DFT results

Calculations on MgAlInSe4 (space group Imma, No. 74) with HSE06 hybrid DFT yield a unit cell volume of 671.0 Å³ and a number of formula units Z of 4.
Calculations on V2TiReS8 (space group Pmm2, No. 25) with r2SCAN+D3(BJ) yield a unit cell volume (12 atoms) of 211.0 Å³.
Calculations on ilmenite-type CdSnO3 with SevenNet-0 (machine-learned potential) yield a unit cell volume (hexagonal axes, Z = 6) of 407.9 Å³.
With r2SCAN meta-GGA, we obtain for ScPdZn (space group I4mm, No. 107) a unit-cell volume (Z = 2) of 99.30 Å³.
With HSE06 hybrid DFT, we obtain for Ru5Rh3 (space group Amm2, No. 38) a cell volume of 212.4 Å³ and a number of formula units Z of 2.
With r2SCAN meta-GGA, we obtain for NaBCl4 (space group I41/a, No. 88) a cell volume of 603.6 Å³ and a number of atoms in the cell of 24.
Calculations on Nb2C (space group P-3m1, No. 164) with r2SCAN meta-GGA yield a conventional cell volume of 42.37 Å³ and a number of atoms in the cell of 3.
Calculations on AlB2-type MnB2 with TM (remark: not the ground state) yield a unit cell volume (3 atoms) of 22.20 Å³.
With r2SCAN meta-GGA, we obtain for Mn2PdAu2 (space group I4/mmm) a cell volume V of 161.2 Å³ and a number of atoms in the cell of 10.
With vdW-DF-cx, we obtain for ordered Si0.25Ge0.75 (space group Imm2, No. 44) a unit cell volume (16 atoms) of 365.3 Å³.
With r2SCAN meta-GGA, we obtain for La4Cu2Au5 (space group P2/m, No. 10) a unit cell volume (Z = 1) of 266.4 Å³ and a volume per atom of 24.22 Å³.
With r2SCAN meta-GGA, we obtain for SrMgAsH (space group P3m1, No. 156) a unit-cell volume (4 atoms) of 81.40 Å³.
Calculations on HfSSe (space group P21/m) with r2SCAN+D3(BJ) yield a unit-cell volume of 142.8 Å³, a number of formula units Z of 2 and a volume per atom of 23.80 Å³.
Calculations on YPt3Si2 (space group C2/m) with r2SCAN meta-GGA yield a unit cell volume of 602.3 Å³, a number of atoms in the cell of 36 and a volume per atom of 16.73 Å³.
With PET-MAD-S 1.6 (machine-learned potential), we obtain for BaSr3Ca4Sn4 (space group Pm) a unit cell volume of 429.7 Å³ and a number of formula units Z of 1.
With r2SCAN+rVV10, we obtain for Sc4Bi2AsTe (space group P2/m, No. 10) a unit cell volume (8 atoms) of 197.0 Å³.
Calculations on ZnCdAl2Br8 (space group P1, No. 1) with DFT-LDA yield a cell volume of 314.5 Å³ and a number of formula units Z of 1.
With r2SCAN+rVV10, we obtain for NaBiO2 (space group Cc, No. 9) a conventional cell volume (16 atoms) of 242.6 Å³ and a volume per atom of 15.16 Å³.
With PET-MAD-S 1.6 (machine-learned potential), we obtain for Sr5Ga5Pb (space group P-6m2) a unit cell volume of 306.6 Å³ and a number of atoms in the cell of 11.
With r2SCAN+SOC, we obtain for Sc2Zn3Ge (space group R-3m) a unit-cell volume (hexagonal axes) of 300.4 Å³, a number of atoms in the cell of 18 and a volume per atom of 16.69 Å³.
Calculations on FrHoCdSe3 (space group Cmcm, No. 63) with r2SCAN+rVV10 yield a unit-cell volume of 754.8 Å³ and a number of atoms in the cell of 24.
Calculations on KBa2O6Br (space group Fm-3m) with MACE-MPA-0 (machine-learned potential) yield a unit cell volume (Z = 4) of 618.2 Å³.
With DFT (PBE), we obtain for alpha-Sn (space group Fd-3m, No. 227) a cell volume of 293.3 Å³, a number of atoms in the cell of 8 and a volume per atom of 36.67 Å³.
With r2SCAN+rVV10, we obtain for ordered GeSe0.5S0.5 (space group P21/m, No. 11) a cell volume (8 atoms) of 178.9 Å³.
Calculations on CsCl-type CsAu (space group Pm-3m, No. 221) with r2SCAN+D3(BJ) yield a cell volume V (2 atoms) of 75.01 Å³.
With DFT (PBEsol), we obtain for Ag2Se (space group Fm-3m, No. 225) a volume of the unit cell (12 atoms) of 249.5 Å³.
Calculations on YTaN2O (space group Fmm2, No. 42) with DFT-LDA yield a unit-cell volume of 477.7 Å³ and a number of formula units Z of 8.
With optPBE-vdW, we obtain for Y2GaSb4 (space group P-4m2) a conventional cell volume of 196.8 Å³ and a number of formula units Z of 1.
With WC, we obtain for SC16 GaAs a cell volume V (Z = 8) of 341.8 Å³ and a volume per atom of 21.36 Å³.
Calculations on Sr4Fe3O10 (space group I4/mmm) with r2SCAN meta-GGA yield a unit-cell volume (34 atoms) of 407.0 Å³ and a volume per atom of 11.97 Å³.
Calculations on hcp Sc with PET-OMAD-S (machine-learned potential) yield a unit-cell volume (2 atoms) of 47.26 Å³ and a volume per atom of 23.63 Å³.
With DFT (PBE), we obtain for NiCuGe2 (space group Pnnm) a volume of the unit cell (8 atoms) of 120.8 Å³.